First-principles data

- Hf3TiN in Pm-3m, no. 221: r²SCAN hull distance 101 meV atom⁻¹, cohesion energy 6.48 eV per atom, total DOS at the Fermi energy 0.56 per eV per atom, bare electronic specific heat coefficient γ 6.65 mJ/(mol K²), theoretical density 11.32 g/cm³, heat of formation with spin-orbit effects included -0.777 eV per atom
- BaNi2Ga in P63/mmc, no. 194: r²SCAN hull distance 0.0 meV atom⁻¹, cohesion energy 3.85 eV per atom, total DOS at the Fermi energy 0.53 per eV per atom, bare electronic specific heat coefficient γ 4.96 mJ/(mol K²), theoretical density 6.47 g/cm³
- Ta4MnPt5 in P4/mmm, no. 123: r²SCAN hull distance 3 meV atom⁻¹, cohesion energy 7.05 eV per atom, total DOS at the Fermi energy 0.35 per eV per atom, bare electronic specific heat coefficient γ 8.2 mJ/(mol K²), theoretical density 18.37 g/cm³, heat of formation with spin-orbit effects included -0.695 eV per atom
- CaRh3Sb2 in C2/m, no. 12: r²SCAN hull distance 26 meV atom⁻¹, cohesion energy 4.60 eV per atom, total DOS at the Fermi energy 0.45 per eV per atom, bare electronic specific heat coefficient γ 6.42 mJ/(mol K²), theoretical density 8.44 g/cm³, heat of formation with spin-orbit effects included -0.674 eV per atom
- CuAuSn in I4/mmm, no. 139: r²SCAN hull distance 24 meV atom⁻¹, cohesion energy 3.59 eV per atom, total DOS at the Fermi energy 0.29 per eV per atom, bare electronic specific heat coefficient γ 2.07 mJ/(mol K²), theoretical density 11.62 g/cm³, heat of formation with spin-orbit effects included -0.070 eV per atom
- Pd5As in C2/m, no. 12: r²SCAN hull distance 0.0 meV atom⁻¹, cohesion energy 4.17 eV per atom, total DOS at the Fermi energy 0.49 per eV per atom, bare electronic specific heat coefficient γ 6.96 mJ/(mol K²), theoretical density 11.12 g/cm³; vs expt.: Pd5As (monoclinic): density = 11.37 g/cm³ (single crystal, calculated from X-ray cell, X-ray diffraction)
- TiTaMoIr in F-43m, no. 216: r²SCAN hull distance 0.0 meV atom⁻¹, cohesion energy 7.00 eV per atom, total DOS at the Fermi energy 0.25 per eV per atom, bare electronic specific heat coefficient γ 2.36 mJ/(mol K²), theoretical density 13.7 g/cm³, heat of formation with spin-orbit effects included -0.658 eV per atom
- CrTi3Se6 in R-3, no. 148: r²SCAN hull distance 0.0 meV atom⁻¹, cohesion energy 4.50 eV per atom, total DOS at the Fermi energy 0.48 per eV per atom, bare electronic specific heat coefficient γ 11.4 mJ/(mol K²), theoretical density 5.41 g/cm³
- Y6Sn2SbSe3 in C2/m, no. 12: r2SCAN+rVV10 hull distance 23 meV atom⁻¹, cohesion energy 5.23 eV per atom, total DOS at the Fermi energy 0.21 per eV per atom, bare electronic specific heat coefficient γ 6.1 mJ/(mol K²), theoretical density 5.81 g/cm³, heat of formation with spin-orbit effects included -1.570 eV per atom
- Ca4Pd3Zn in I4/mcm, no. 140: r²SCAN hull distance 75 meV atom⁻¹, cohesion energy 3.33 eV per atom, total DOS at the Fermi energy 0.43 per eV per atom, bare electronic specific heat coefficient γ 8.08 mJ/(mol K²), theoretical density 5.06 g/cm³
- UCoSi2 in Cmcm, no. 63: r²SCAN hull distance 0.0 meV atom⁻¹, cohesion energy 5.46 eV per atom, total DOS at the Fermi energy 0.60 per eV per atom, bare electronic specific heat coefficient γ 5.68 mJ/(mol K²), theoretical density 9.14 g/cm³, heat of formation with spin-orbit effects included -0.591 eV per atom
- Mn3Fe2Ge3 in P63/mcm, no. 193: r²SCAN hull distance 15 meV atom⁻¹, cohesion energy 3.98 eV per atom, total DOS at the Fermi energy 0.44 per eV per atom, bare electronic specific heat coefficient γ 8.32 mJ/(mol K²), theoretical density 7.51 g/cm³
- Zr6NiC4 in Cmcm, no. 63: r²SCAN hull distance 11 meV atom⁻¹, cohesion energy 7.15 eV per atom, total DOS at the Fermi energy 0.29 per eV per atom, bare electronic specific heat coefficient γ 7.6 mJ/(mol K²), theoretical density 6.67 g/cm³
- Ca2Pd4Sn3Bi in P-4m2, no. 115: r²SCAN hull distance 66 meV atom⁻¹, cohesion energy 3.91 eV per atom, total DOS at the Fermi energy 0.46 per eV per atom, bare electronic specific heat coefficient γ 10.9 mJ/(mol K²), theoretical density 7.71 g/cm³, heat of formation with spin-orbit effects included -0.628 eV per atom
- CsIrPoO6 in Imma: r²SCAN hull distance 40 meV atom⁻¹, cohesion energy 4.01 eV per atom, total DOS at the Fermi energy 0.22 per eV per atom, bare electronic specific heat coefficient γ 4.59 mJ/(mol K²), theoretical density 7.22 g/cm³, heat of formation with spin-orbit effects included -0.939 eV per atom
- Y5SnS5 in C2/m, no. 12: r2SCAN+rVV10 hull distance 81 meV atom⁻¹, cohesion energy 5.75 eV per atom, total DOS at the Fermi energy 0.19 per eV per atom, bare electronic specific heat coefficient γ 5.0 mJ/(mol K²), theoretical density 4.42 g/cm³, heat of formation with spin-orbit effects included -2.061 eV per atom